First-principles data

Zr$_{3}$TaWN$_{3}$ (zirconium tantalum tungsten nitride) (No. 129) was studied in r²SCAN, where its bulk modulus equals 254 GPa.

Within r²SCAN, SrV$_{3}$NSe$_{4}$ (No. 6) is found to have a formation energy of -1.2 eV per atom.